Calculated properties

C₁₄H₄Se₁₂ (P2₁); HSE06+D3; cell volume V (60 atoms): 1136 Å³